First-principles data

## hexagonal ZnCaOS (P63mc), electrons
HSE06 with spin–orbit coupling results
max. power factor/τ (T = 300 K): 2.2 ×10¹⁰ W/(m K² s)
max. power factor/τ (T = 600 K): 6.0 ×10¹⁰ W/(m K² s)
max. power factor/τ (T = 900 K): 11 ×10¹⁰ W/(m K² s)

## Ba6SrZr(BO3)6 (R-3), holes
r2SCAN with spin–orbit coupling results
remark: The holes are so heavy that they may hop rather than move in bands, which the calculation assumes
max. power factor/τ (T = 300 K): 7.5 ×10¹⁰ W/(m K² s)
max. power factor/τ (T = 600 K): 7.7 ×10¹⁰ W/(m K² s)
max. power factor/τ (T = 900 K): 7.5 ×10¹⁰ W/(m K² s)